We ran r2SCAN meta-GGA on ilmenite-type lithium tantalate (R3̄) and found that its mean Bader basin volume V_Bader of Li is 3.3 Å^3, its mean Bader basin volume V_Bader of Ta is 9.2 Å^3 and its mean Bader basin volume V_Bader of O is 14.4 Å^3.